| formula | space group | case | method | remark | result | expt. |
|---|---|---|---|---|---|---|
| Na2YBiTe3Se | Pm | +1% biaxial strain in the (010) plane | PBEsol | - | static dielectric constant κ 23 | - |
| Cu₂MgSiTeSe₃ | No. 8 | - | r2SCAN | - | computed VBM–CBM gap 1.1 eV | - |
| Ta3Nb2 | R-3m | on the lattice of Ta3Mo2 | r2SCAN | - | frequency of the lowest Γ-point optical mode (negative values denote imaginary frequencies) 120.7 cm⁻¹ | - |
| TaP₄ | No. 15 | - | PBEsol | - | θD from elastic constants 415.8 K | - |
| K₃OAt | No. 221 | - | r2SCAN+rVV10 | - | K 3p electron count per atom (filled states) 6.0; band center ε_3p − E_VBM of occupied K states -14.08 eV; O 2p electron count per atom (filled states) 5.4; band center ε_2p − E_VBM of occupied O states -0.44 eV; At 6p electron count per atom (filled states) 5.6; band center ε_6p − E_VBM of occupied At states -3.62 eV | - |
| zinc blende indium(III) antimonide | - | Sb interstitial | r2SCAN+rVV10 with HSE06 band edges | - | number of singly occupied orbitals in the +1 charge state 0.00; number of singly occupied orbitals in the 0 charge state 1 | - |
| TiVPtS₆ | No. 8 | on the lattice of TiVPtSe6 | MS-B86bl | - | magnetic moment per atom 0.1 μB/atom | - |
| In₅AlP₄Sb₂ | No. 156 | +0.75% uniaxial strain along [1-100] | PBEsol | - | frequency of the lowest Γ-point optical mode (negative values denote imaginary frequencies) 24.43 cm⁻¹ | - |
| B4PAs2Sb | Pmm2 | - | LDA | without LO-TO splitting | ω_max(Γ) 769 cm⁻¹ | - |
| hcp indium | - | - | PBEsol | - | density of electronic states g(E) within roughly 0.2 eV on either side of the Fermi level 0.475 states/eV per atom; mean Fermi velocity ⟨vF⟩ 13.34 10⁵ m/s | - |
| Sc5Ir6In | Immm | - | r2SCAN | - | electronic density of states N(EF) with SO coupling 0.09 per eV per atom | - |
| Y₂CF₂ | No. 164 | - | r2SCAN shifted to the HSE06 gap | - | computed E_onset − Eg 0.20 eV; direct optical absorption onset E_onset at 10 μm⁻¹ 2.29 eV; direct contribution to the absorption coefficient at 589 nm 0.00 per μm; theoretical maximum power conversion efficiency of a 0.5 μm thick solar cell from direct absorption 17.4 % | - |
| LiTlPbF₄ | No. 11 | - | r2SCAN | - | volume per atom 17 Å^3/atom | - |
| amorphous Mo60Y24Ti16 | - | - | r2SCAN | a learned potential made the glass; this method failed its lab check | thermal conductivity at 300 K 5.48 W/m-K; electronic contribution to the thermal conductivity at 300 K 4.89 W/m-K; lattice thermal conductivity at 300 K 0.59 W/m-K | - |
| Fe4Co7Pt3 | P4mm | Mo substituting for Fe (site 3 of 4), 25% Mo | PBEsol | - | cell length a 2.726 Å; unit cell dimension c 22.67 Å; average nearest-neighbor distance at the 8-coordinate dopant site 2.619 Å; volume change per atom 1.858 % | - |
| BaMnMoO₆ | No. 149 | - | r2SCAN+U | without LO-TO splitting | ω_max(Γ) 768 cm⁻¹ | - |
| Cs₃Mo₂O₆F₃ | No. 194 | - | r2SCAN | - | mean net atomic charge of Cs from Bader analysis 0.92 e; mean net atomic charge of Mo from Bader analysis 2.76 e; mean net atomic charge of O from Bader analysis -0.99 e; mean net atomic charge of F from Bader analysis -0.78 e | - |
| CsEuBi | No. 129 | - | r2SCAN+rVV10 | - | magnetization 0.58 T | - |
| Ba2TaVN6 | Amm2 | - | HSE12s | - | volume per atom 16 Å^3/atom | - |
| Zr₂ON₂ | No. 1 | substitutional Si on the N site, site 1a at 0.49 0.8 0.52 | HSE06 | further charges may be stable | (3+/1+) defect level above the top of the valence band 1.93 eV; (3+/1+) defect level below the bottom of the conduction band 0.72 eV; (1+/0) defect level above the top of the valence band 2.63 eV; donor ionization energy (1+/0) 0.02 eV | - |
| orthorhombic distrontium silicide | - | - | r2SCAN | - | cv at 298 K 0.354 J/(g K) | - |
| zinc blende gallium antimonide | - | - | PBEsol, Reuss's bound at 300 K, on the crystal relaxed again in that | - | bulk modulus B0 50 GPa | bulk modulus = 56.4 GPa |
| Fd-3m LiGa(110) on Fm-3m Cu(110), fit 2 | - | - | r2SCAN+rVV10 | - | ideal work of separation (W_sep) 2.61 J m-2; shortest interatomic distance across the interface 2.48 Å; work function of LiGa minus that of Cu -0.466 eV | - |
| ruthenium diboride | No. 59 | - | r2SCAN | - | mean linear thermal expansivity at 100 K 1.3 ppm/K; mean linear thermal expansivity at 200 K 3.4 ppm/K; mean linear thermal expansivity at 300 K 4.9 ppm/K; mean linear thermal expansivity at 400 K 5.9 ppm/K; mean linear thermal expansivity at 500 K 6.4 ppm/K; mean linear thermal expansivity at 700 K 7.0 ppm/K | - |